GGA-PBE gives Rb2HgTe2 in Ibam, #72 a density of 4.76 g/cm³, an energy above competing phases of -36 meV/atom and a cohesive energy of 2.08 eV/atom.

r²SCAN predicts that ThRh6SbAs3 in P-6m2, #187 has a density of 10.88 g/cm³, an energy above competing phases of 43 meV/atom, a cohesive energy of 5.22 eV/atom and a states at Fermi level of 0.51 per eV per atom.

r²SCAN+rVV10 predicts that Ge(TeO3)2 in P21/c, #14 has a density of 5.27 g/cm³, an energy above competing phases of 7 meV/atom and a cohesive energy of 4.28 eV/atom.

r²SCAN gives LiSr2CuH6 in Pm-3m, #221 a density of 3.89 g/cm³, an energy above competing phases of 26 meV/atom and a cohesive energy of 2.79 eV/atom.

r²SCAN predicts that LiLuOF2 in P21/m, #11 has a density of 6.75 g/cm³, an energy above competing phases of 55 meV/atom and a cohesive energy of 5.80 eV/atom.

r²SCAN+U gives Rb2HfF6 in Fm-3m, #225 a density of 4.52 g/cm³ and an energy above competing phases of 51 meV/atom.

r²SCAN gives RbSnAs in P63mc, #186 a density of 4.58 g/cm³, an energy above competing phases of -23 meV/atom and a cohesive energy of 2.77 eV/atom.

r²SCAN gives Co2ZnAl4 in I4/mmm, #139 a density of 5.04 g/cm³, an energy above competing phases of 177 meV/atom, a cohesive energy of 3.81 eV/atom and a states at Fermi level of 0.41 per eV per atom.

GGA-PBEsol predicts that NiAl in P-6m2, #187 has a density of 5.847 g/cm³, a mean distance to the nearest neighbour of 2.461 Å, a lattice constant a of 2.724 Å, a lattice constant c of 3.785 Å and a mean distance from the Ni site to its 12 nearest neighbours of 2.593 Å. Experimentally, NiAl (Pm-3m) has a density of 5.9 g/cm³ (298 K).

r²SCAN gives Li2CaP2 in I4/mmm, #139 a density of 2.24 g/cm³, an energy above competing phases of 19 meV/atom, a cohesive energy of 3.36 eV/atom and a states at Fermi level of 0.03 per eV per atom.

r²SCAN+U gives Mg3Mn2VO6 in C2, #5 a density of 4.56 g/cm³ and an energy above competing phases of 36 meV/atom.

r²SCAN gives Fe3Mo(SO4)6 in R3 a density of 3.10 g/cm³, an energy above competing phases of 8 meV/atom and a cohesive energy of 4.62 eV/atom.

r²SCAN gives HgPdF4 in I4/mcm, #140 a density of 7.69 g/cm³, an energy above competing phases of 17 meV/atom and a cohesive energy of 2.84 eV/atom.

r²SCAN+rVV10 predicts that RbTl3SnTe4 in P-43n, #218 has a density of 6.22 g/cm³, an energy above competing phases of 54 meV/atom and a cohesive energy of 2.83 eV/atom.

r²SCAN predicts that InPb2Bi in R-3m has a density of 10.13 g/cm³, an energy above competing phases of 121 meV/atom, a cohesive energy of 2.50 eV/atom and a states at Fermi level of 0.59 per eV per atom.

r²SCAN+rVV10 gives Li3WO3F3 in I4/mmm a density of 5.37 g/cm³, an energy above competing phases of 51 meV/atom and a cohesive energy of 5.25 eV/atom.

r²SCAN predicts that YAl2Ge in P4/mmm has a density of 4.61 g/cm³, an energy above competing phases of 133 meV/atom, a cohesive energy of 4.21 eV/atom and a states at Fermi level of 0.33 per eV per atom.

r²SCAN gives Hf2TcRh in Fm-3m, #225 a density of 13.60 g/cm³, an energy above competing phases of 13 meV/atom, a cohesive energy of 6.98 eV/atom and a states at Fermi level of 0.31 per eV per atom.

r²SCAN predicts that La3Pt4Cu4 in Immm has a density of 11.26 g/cm³, an energy above competing phases of 58 meV/atom, a cohesive energy of 5.30 eV/atom and a states at Fermi level of 0.37 per eV per atom.

GGA-PBEsol gives monoclinic ZrO2 in P21/c a density of 5.87 g/cm³. Experimentally, it has a density of 5.82 g/cm³ (baddeleyite, measured specific gravity, natural mineral).

r²SCAN predicts that In2Ti3TeO12 in P1, #1 has a density of 5.66 g/cm³ and a cohesive energy of 5.47 eV/atom.

GGA-PBE predicts that beta-PtO2 in Pnnm, #58 has a density of 11.38 g/cm³, an energy above competing phases of -126 meV/atom and a cohesive energy of 4.41 eV/atom. In the lab, PtO2 (P-3m1) shows a density of 10.2 g/cm³.

r²SCAN+rVV10 gives Ta2MoSn in Fm-3m, #225 a density of 13.46 g/cm³, a cohesive energy of 6.37 eV/atom and a states at Fermi level of 0.77 per eV per atom.

r²SCAN+U+rVV10 predicts that FeI3 in R-3 has a density of 5.14 g/cm³ and an energy above competing phases of 60 meV/atom.